Computed values

YCuZr2O6 in R-3m by r2SCAN → conventional cell volume (hexagonal axes, 30 atoms) 387.9 Å³
MgZnSe2 in Cm by r2SCAN → conventional cell volume (8 atoms) 195.7 Å³
bronze-phase TiO2 by AM05 → conventional cell volume 285.6 Å³, number of atoms in the cell 24
NbRh2Co in P4/mmm by PET-OMat-S (machine-learned potential) → conventional cell volume 55.91 Å³, number of atoms in the cell 4
ordered CdS0.25Se0.75 in Amm2 by r2SCAN → conventional cell volume (16 atoms) 448.2 Å³
Ga2AlP3 in R3 by PET-OMat-S (machine-learned potential) → conventional cell volume (hexagonal axes, 36 atoms) 752.4 Å³
Sr3IrO5 in Pnnm by r2SCAN → conventional cell volume (36 atoms) 525.6 Å³, volume per atom 14.60 Å³
YMnO3 in P21/c by r2SCAN+U → conventional cell volume 253.2 Å³, number of formula units Z 4
bcc Fe in Im-3m by revPBE → conventional cell volume 23.25 Å³, number of atoms in the cell 2
vacancy-ordered double perovskite Cs2SnI6 by PET-OMat-S (machine-learned potential) → conventional cell volume (Z = 4) 1755 Å³
InGaP2 in P3m1 by PBE+D3(BJ) → conventional cell volume 92.22 Å³, number of formula units Z 1, volume per atom 23.05 Å³
NbAu3 in P4/nmm by r2SCAN-L → conventional cell volume 145.4 Å³, number of atoms in the cell 8